1. orthorhombic B1 Ga1 Mo1 in Cmcm, neutral V_{Ga}, Ga-rich conditions: r2SCAN defect formation enthalpy ΔHf 0.56 eV
2. orthorhombic Gd3 O7 Re1 in Cmcm: r2SCAN density 8.79 g/cm^3
3. HIrSSe in R3m: MACE-MPA-0 (machine-learned potential) (remark: without LO-TO splitting) highest optical phonon frequency at Γ 2180 1/cm
4. 1T-PtSe2 in P-3m1: HSE12s density of states within about 0.4 eV of the Fermi energy 0.146 states/eV per atom
5. CaY2O4 in Fd-3m: HSE06 average volume per atom 15.7 Å³ per atom
6. tetragonal Ag5 Sc4 Sr1 in P4/mmm: r2SCAN mean Bader atomic volume of strontium 20.3 Å³, mean Bader atomic volume of scandium 12.3 Å³, mean Bader atomic volume of silver 29.0 Å³
7. MnAu2Br6 in C2/c: r2SCAN+U+rVV10 Vzz(Mn) 6.39 ×10²¹ V/m², EFG asymmetry parameter η at the Mn site 0.07, modulus of the manganese nuclear quadrupole coupling e²Qq/h 51.0 MHz, maximum manganese nuclear quadrupole resonance (NQR) frequency 15.3 MHz
8. BaNi2In9 in P6/mmm: r2SCAN (ρλ)_max (worst transport axis) 21.9 ×10⁻¹⁶ Ω m²
9. orthorhombic P2 S3 in Pnn2: r2SCAN+rVV10 density 2.29 g/cm^3, E_hull (compound itself excluded from the hull) 32 meV per atom, cohesive energy 3.44 eV atom⁻¹
10. cubic Y2O3 in Ia-3, nearest-neighbor Ca_{Y}–Si_{Y} pair: r2SCAN (0/+) charge transition level above the VBM 0.35 eV, (2−/0) charge transition level above the VBM 4.25 eV
11. orthorhombic Ca2 Cu1 O3 in Immm, Hf_{Ca}, sublattice concentration 1/10: PBEsol+DMFT largest local d moment surviving at long times in the paramagnet 0.020 μB, largest equal-time local magnetic moment of any d shell 0.273 μB
12. triclinic Cs2 O14 Te2 U3 in P-1: HSE06 calculated energy band gap 3.95 eV
13. monoclinic N6 Na3 Pu1 Th2 in C2/m: r2SCAN spontaneous magnetization 0.061 T
14. Ti5Sn3Se in P63/mcm: r2SCAN mean Bader atomic volume of titanium 12.2 Å³, mean Bader atomic volume of tin 27.9 Å³, mean Bader atomic volume of selenium 20.6 Å³
15. Pt2CuIn in Fm-3m: PBEsol wavenumber of the lowest-lying optical phonon at the Brillouin zone centre (negative if imaginary) 94.60 1/cm
16. ZrSiTe in P4/nmm: HSE06 + SOC intrinsic thermopower at 300 K -5 uV/K, intrinsic thermopower at 600 K -9 uV/K